Computed values

orthorhombic Mg3 Nb1 Rh4 [Pmmm, No. 47] by DFT-r2SCAN (remark: the crystal is unstable) → reaction energy ΔE_r for decomposition yielding solid Mg 0.57 eV per Mg atom